With PBEsol, we obtain for Ba6S5 in No. 12 a volume of the conventional unit cell (22 atoms) of 764.5 Å³.
With LDA, we obtain for AlSiS in No. 166 a cell volume (hexagonal axes) of 376.1 Å³ and a number of atoms in the cell of 18.
With r2SCAN, we obtain for FeGaF6 in No. 225 a volume of the conventional unit cell (Z = 4) of 442.2 Å³.
With PBEsol, we obtain for Ag2Ni3SbO8 in No. 166 a volume of the unit cell (hexagonal axes, 42 atoms) of 474.8 Å³.
Calculations on LuOs2Si2 in I4/mmm with r2SCAN yield a unit-cell volume (Z = 2) of 162.8 Å³.
Calculations on beta-LiAl with r2SCAN0 yield a volume of the unit cell (Z = 8) of 253.1 Å³ and a volume per atom of 15.82 Å³.
Calculations on GeScGaTe4 in No. 82 with r2SCAN yield a volume of the conventional unit cell of 494.8 Å³ and a number of atoms in the cell of 14.
Calculations on TaMoTe4 in No. 164 with rev-vdW-DF2 yield a volume of the unit cell (12 atoms) of 313.4 Å³.
Calculations on HfZrTi2O8 in No. 47 with SevenNet-l3i5 (machine-learned potential) yield a unit-cell volume of 143.3 Å³ and a number of formula units Z of 1.
With r2SCAN, we obtain for Au in No. 213 a cell volume of 362.0 Å³ and a number of atoms in the cell of 20.
With r2SCAN+rVV10, we obtain for CuAuO(SeO3) in P21/c a cell volume (Z = 8) of 760.5 Å³ and a volume per atom of 13.58 Å³.
Calculations on RuNi2Cu2 in C2/m with PBEsol yield a unit cell volume (10 atoms) of 114.7 Å³ and a volume per atom of 11.47 Å³.
With PET-MAD-S 1.6 (machine-learned potential), we obtain for Sn5Ge3C2 in No. 8 a cell volume (20 atoms) of 454.9 Å³.
With revPBE0, we obtain for RbNa2As in Fm-3m a unit cell volume (16 atoms) of 440.4 Å³.
Calculations on Li2HfP2 in No. 164 with r2SCAN yield a unit cell volume of 83.85 Å³, a number of formula units Z of 1 and a volume per atom of 16.77 Å³.
Calculations on TiGe in No. 194 with MACE-MPA-0 (machine-learned potential) yield a volume of the unit cell of 86.71 Å³ and a number of atoms in the cell of 4.